Calculated properties

[r2SCAN] In2NP (P3m1): minimum optical phonon frequency ω_min at the Γ point (imaginary modes negative) = 42.56 1/cm
[rVV10] Ge2In2STe4 (P-3m1), on the lattice of Sn2In2STe4: minimum optical phonon frequency ω_min at the Γ point (imaginary modes negative) = -131.5 1/cm
[MACE-MPA-0 (machine-learned potential)] Nb2FeIr (P4/mmm): minimum optical phonon frequency ω_min at the Γ point (imaginary modes negative) = 15.17 1/cm
[rVV10] ordered Ga0.875Al0.125S (P3m1), uniaxial [11-20] strain of +1%, laterally clamped: minimum optical phonon frequency ω_min at the Γ point (imaginary modes negative) = 14.95 1/cm
[LDA] AuTlBr4 (C2/m), -0.75% biaxial strain in the (010) plane (remark: doubtful: differences from other cells or methods may come from unequal k-meshes, smearings or other settings): minimum optical phonon frequency ω_min at the Γ point (imaginary modes negative) = 37.47 1/cm
[r2SCAN] Ba3InO4F (I4/mcm): minimum optical phonon frequency ω_min at the Γ point (imaginary modes negative) = -40.09 1/cm
[rev-vdW-DF2] Hf2SiPTe2 (P-4m2): minimum optical phonon frequency ω_min at the Γ point (imaginary modes negative) = 61.51 1/cm
[PBEsol] LuGeTe (P4/nmm): minimum optical phonon frequency ω_min at the Γ point (imaginary modes negative) = 61.09 1/cm, phonon contribution to the basal-plane electrical resistivity at 300 K = 25.27 μΩ·cm, ρ_c (phonon-limited, 300 K) = 63.65 μΩ·cm, electron-phonon interaction constant lambda = 0.697, mean free path l_e of conduction electrons at 300 K = 4.538 nm
[PBEsol] Ga2Te5 (I4/m), (001) biaxial strain, ε = -1.2%: minimum optical phonon frequency ω_min at the Γ point (imaginary modes negative) = 59.17 1/cm, direction-averaged lattice contribution to the thermal conductivity at 300 K = 2.704 W/m·K, basal-plane (⊥ c) lattice thermal conductivity at T = 300 K = 2.503 W/m·K, κ_L along the c axis at 300 K = 3.105 W/m·K, isotropic average of the lattice thermal conductivity tensor at 300 K in the absence of isotopic disorder = 2.752 W/m·K
[r2SCAN+D3(BJ)] ordered PtSe1.5Te0.5 (P3m1), uniaxially strained by +2% along [1-100]: minimum optical phonon frequency ω_min at the Γ point (imaginary modes negative) = 34.36 1/cm
[MACE-MPA-0 (machine-learned potential)] ordered Ge0.25Si0.75 (I-42d), uniaxially strained by -1.5% along [100]: minimum optical phonon frequency ω_min at the Γ point (imaginary modes negative) = 123.7 1/cm
[LDA] trigonal GeSb4Te7, uniaxially strained by +1.6% along [1-100]: minimum optical phonon frequency ω_min at the Γ point (imaginary modes negative) = 19.70 1/cm